Simulation summary

Calculations on La<sub>4</sub>Pt<sub>7</sub> [C222] with r2SCAN yield an avg. Bader vol. (La) of 20.1 Å³ and an avg. Bader vol. (Pt) of 23.9 Å³.

Calculations on WCr<sub>2</sub>Ni<sub>9</sub> [P4/mmm] with r2SCAN yield an avg. Bader vol. (W) of 13.1 Å³, an avg. Bader vol. (Cr) of 10.0 Å³ and an avg. Bader vol. (Ni) of 11.4 Å³.